First-principles data

We ran DFT (r2SCAN) on Zn6AgCa12 (Im-3, #204) and found that its field gradient Vzz (Ag) is 0.00 ×10²¹ V/m². We ran DFT (r2SCAN) on CuYbGe (P63/mmc, #194) and found that its field gradient Vzz (Cu) is 5.36 ×10²¹ V/m², its field gradient's asymmetry (Cu) is 0.01, its quadrupole coupling size (Cu) is 28.5 MHz, its highest NQR line (Cu) is 14.3 MHz, its field gradient Vzz (Ge) is 2.33 ×10²¹ V/m² and its field gradient's asymmetry (Ge) is 0.03. When BaSr2WN4 (Pbca) is calculated with DFT (r2SCAN), the field gradient Vzz (Ba) is 7.89 ×10²¹ V/m², the field gradient's asymmetry (Ba) is 0.78, the quadrupole coupling size (Ba) is 45.0 MHz, the highest NQR line (Ba) is 24.7 MHz, the field gradient Vzz (W) is -4.82 ×10²¹ V/m² and the field gradient's asymmetry (W) is 0.63. When AlCrIr2 (P4/mmm, #123) is calculated with DFT (r2SCAN), the field gradient Vzz (Cr) is -1.64 ×10²¹ V/m², the field gradient's asymmetry (Cr) is 0.00, the quadrupole coupling size (Cr) is 5.95 MHz, the highest NQR line (Cr) is 2.98 MHz, the field gradient Vzz (Al) is -0.65 ×10²¹ V/m² and the field gradient's asymmetry (Al) is 0.00. We ran DFT (r2SCAN) on BaCd2(AsO4)2 (R-3) and found that its field gradient Vzz (Ba) is -2.25 ×10²¹ V/m², its field gradient's asymmetry (Ba) is 0.00, its quadrupole coupling size (Ba) is 12.9 MHz, its highest NQR line (Ba) is 6.43 MHz, its field gradient Vzz (Cd) is 1.28 ×10²¹ V/m² and its field gradient's asymmetry (Cd) is 0.00. When Ba3ZnFe2O9 (P-3m1) is calculated with r2SCAN+U, the field gradient Vzz (Zn) is -0.01 ×10²¹ V/m², the field gradient Vzz (Fe) is 0.27 ×10²¹ V/m² and the field gradient's asymmetry (Fe) is 0.00. We ran r2SCAN+rVV10 on Tl2TeI2Cl4 (I4/m, #87) and found that its field gradient Vzz (Tl) is 2.47 ×10²¹ V/m², its field gradient's asymmetry (Tl) is 0.00, its field gradient Vzz (Te) is -20.0 ×10²¹ V/m², its field gradient's asymmetry (Te) is 0.00, its field gradient Vzz (I) is 48.0 ×10²¹ V/m² and its field gradient's asymmetry (I) is 0.00. We ran DFT (r2SCAN) on KCs2AsO4 (P21/m, #11) and found that its field gradient Vzz (K) is -1.88 ×10²¹ V/m², its field gradient's asymmetry (K) is 0.59, its quadrupole coupling size (K) is 2.74 MHz, its highest NQR line (K) is 1.44 MHz, its field gradient Vzz (As) is -1.76 ×10²¹ V/m² and its field gradient's asymmetry (As) is 0.38. When AuLaCa (P-62m, #189) is calculated with DFT (r2SCAN), the field gradient Vzz (Ca) is 0.58 ×10²¹ V/m², the field gradient's asymmetry (Ca) is 0.11, the quadrupole coupling size (Ca) is 0.570 MHz, the highest NQR line (Ca) is 0.122 MHz, the field gradient Vzz (La) is 4.79 ×10²¹ V/m² and the field gradient's asymmetry (La) is 0.23. We ran DFT (r2SCAN) on Al3CuPd2 (P4/mmm, #123) and found that its field gradient Vzz (Pd) is 1.00 ×10²¹ V/m², its field gradient's asymmetry (Pd) is 0.00, its quadrupole coupling size (Pd) is 15.9 MHz, its highest NQR line (Pd) is 4.78 MHz, its field gradient Vzz (Cu) is -1.60 ×10²¹ V/m² and its field gradient's asymmetry (Cu) is 0.00. We ran r2SCAN+U on AgCuSbO4 (Imma) and found that its field gradient Vzz (Ag) is 5.34 ×10²¹ V/m², its field gradient's asymmetry (Ag) is 0.97, its field gradient Vzz (Cu) is -11.0 ×10²¹ V/m², its field gradient's asymmetry (Cu) is 0.30, its quadrupole coupling size (Cu) is 58.7 MHz and its highest NQR line (Cu) is 29.8 MHz. When PaNi2Rb3O6 (C2/m, #12) is calculated with r2SCAN+U, the field gradient Vzz (Ni) is -0.86 ×10²¹ V/m², the field gradient's asymmetry (Ni) is 0.44, the quadrupole coupling size (Ni) is 3.38 MHz and the highest NQR line (Ni) is 1.74 MHz. We ran DFT (r2SCAN) on BaN2 (I4/mmm, #139) and found that its field gradient Vzz (Ba) is -15.8 ×10²¹ V/m², its field gradient's asymmetry (Ba) is 0.00, its quadrupole coupling size (Ba) is 90.4 MHz, its highest NQR line (Ba) is 45.2 MHz, its field gradient Vzz (N) is -0.92 ×10²¹ V/m² and its field gradient's asymmetry (N) is 0.00. When CsSbF6 (R-3, #148) is calculated with DFT (r2SCAN), the field gradient Vzz (Cs) is 4.60 ×10²¹ V/m², the field gradient's asymmetry (Cs) is 0.00, the quadrupole coupling size (Cs) is 0.382 MHz, the highest NQR line (Cs) is 0.082 MHz, the field gradient Vzz (Sb) is -1.33 ×10²¹ V/m² and the field gradient's asymmetry (Sb) is 0.00. When Pt2BaSi2 (C2/c, #15) is calculated with DFT (r2SCAN), the field gradient Vzz (Ba) is -2.95 ×10²¹ V/m², the field gradient's asymmetry (Ba) is 0.38, the quadrupole coupling size (Ba) is 16.8 MHz, the highest NQR line (Ba) is 8.61 MHz, the field gradient Vzz (Si) is -3.66 ×10²¹ V/m² and the field gradient's asymmetry (Si) is 0.72. When GaLaGe2 (P4/mmm, #123) is calculated with DFT (r2SCAN), the field gradient Vzz (La) is -0.55 ×10²¹ V/m², the field gradient's asymmetry (La) is 0.00, the quadrupole coupling size (La) is 2.74 MHz, the highest NQR line (La) is 0.588 MHz, the field gradient Vzz (Ga) is 5.32 ×10²¹ V/m² and the field gradient's asymmetry (Ga) is 0.00. When GaFe4V (C2/m, #12) is calculated with DFT (r2SCAN), the field gradient Vzz (V) is 1.29 ×10²¹ V/m², the field gradient's asymmetry (V) is 0.22, the quadrupole coupling size (V) is 1.62 MHz, the highest NQR line (V) is 0.344 MHz, the field gradient Vzz (Ga) is 3.76 ×10²¹ V/m² and the field gradient's asymmetry (Ga) is 0.27. We ran DFT (r2SCAN) on Al3Ni2La3 (Cmcm, #63) and found that its field gradient Vzz (Ni) is 3.19 ×10²¹ V/m², its field gradient's asymmetry (Ni) is 0.04, its quadrupole coupling size (Ni) is 12.5 MHz and its highest NQR line (Ni) is 6.26 MHz. When Sn2AuFe (P-3m1, #164) is calculated with DFT (r2SCAN), the field gradient Vzz (Fe) is -2.59 ×10²¹ V/m², the field gradient Vzz (Sn) is 11.0 ×10²¹ V/m² and the field gradient's asymmetry (Sn) is 0.10. When VMoC (P3m1) is calculated with DFT (r2SCAN), the field gradient Vzz (V) is -1.61 ×10²¹ V/m², the field gradient's asymmetry (V) is 0.00, the quadrupole coupling size (V) is 2.02 MHz, the highest NQR line (V) is 0.432 MHz, the field gradient Vzz (Mo) is -3.02 ×10²¹ V/m² and the field gradient's asymmetry (Mo) is 0.00. When K2WBr4Cl2 (C2/m) is calculated with r2SCAN+U+rVV10, the field gradient Vzz (K) is -0.53 ×10²¹ V/m², the field gradient's asymmetry (K) is 0.17, the quadrupole coupling size (K) is 0.779 MHz, the highest NQR line (K) is 0.391 MHz, the field gradient Vzz (W) is -24.6 ×10²¹ V/m² and the field gradient's asymmetry (W) is 0.76. We ran DFT (r2SCAN) on Ga2Ba3Si4 (C2/m, #12) and found that its field gradient Vzz (Ga) is -0.70 ×10²¹ V/m², its field gradient's asymmetry (Ga) is 0.96, its quadrupole coupling size (Ga) is 2.90 MHz and its highest NQR line (Ga) is 1.66 MHz. We ran r2SCAN+rVV10 on XeF2 (I4/mmm, #139) and found that its field gradient Vzz (Xe) is 244 ×10²¹ V/m², its field gradient's asymmetry (Xe) is 0.00, its quadrupole coupling size (Xe) is 671 MHz, its highest NQR line (Xe) is 336 MHz, its field gradient Vzz (F) is 23.3 ×10²¹ V/m² and its field gradient's asymmetry (F) is 0.00. When ZrNaRbTe3 (C2/c, #15) is calculated with r2SCAN+rVV10, the field gradient Vzz (Rb) is -1.82 ×10²¹ V/m², the field gradient's asymmetry (Rb) is 0.59, the quadrupole coupling size (Rb) is 5.89 MHz, the highest NQR line (Rb) is 3.11 MHz, the field gradient Vzz (Na) is -0.43 ×10²¹ V/m² and the field gradient's asymmetry (Na) is 0.08.